| formula | symmetry | functional | result |
|---|---|---|---|
| TiTaAl4 | Amm2 | LDA | cell volume V (12 atoms) 182.8 Å³ |
| NaAgBeSiS4 | C2221 | r2SCAN | volume of the unit cell 645.1 Å³; number of formula units Z 4 |